{"compound": "Hf2In2O7", "space_group": "C2/m", "method": "HSE06", "average nearest-neighbor distance at the 6-coordinate In site [Å]": 2.212}